ZrWAl (space group R-3m) was studied in DFT-r2SCAN, where its total spin magnetic moment with spin-orbit coupling equals 0.26 μB per formula unit. Within DFT-r2SCAN, BaIrZnIn2 (space group P4/mmm) is found to have a total spin magnetic moment with spin-orbit coupling of 0.27 μB per formula unit. BiCd2HfO6 (space group #146) was studied in DFT-r2SCAN, where its total spin magnetic moment with spin-orbit coupling equals 0.91 μB per formula unit. Sc8Ga2Sn (space group C2/m) was studied in DFT-r2SCAN, where its total spin magnetic moment with spin-orbit coupling equals 3.39 μB per formula unit.